Formula & Space group & Case & Method & Result \\
\hline
HfRh3B & Pm-3m & electrons & HSE06 with spin–orbit coupling & S (900 K, doping 1e+20 cm⁻³) -92 μV K⁻¹ \\
Sr2BrCl3 & Amm2 & - & r²SCAN+rVV10 & average volume per atom 34.3 Å³ per atom \\
MgSnCl6 & R-3 & - & G0W0+BSE & binding energy of the first direct exciton 1.156 eV; optical gap (lowest bright exciton) 3.864 eV; index of refraction n at a wavelength of 589 nm accounting for electron-hole attraction 1.895 \\
LiIO2F2 & Cmcm & - & r²SCAN shifted to the HSE06 gap & lowest photon energy with direct absorption coefficient α_dir ≥ 1 μm⁻¹ 6.12 eV; computed energy difference ΔE (absorption onset minus band gap) 0.36 eV; lowest photon energy with direct absorption coefficient α_dir ≥ 10 μm⁻¹ 6.18 eV; direct optical absorption coefficient α at λ = 589 nm 0.00 per μm; ideal solar cell efficiency for a 0.5 μm thick absorber with direct absorption only 0.0 % \\